Simulation summary

Mg₄NbBiN₆ in Cm by DFT (PBEsol) → cell volume 330.8 Å³, number of atoms in the cell 24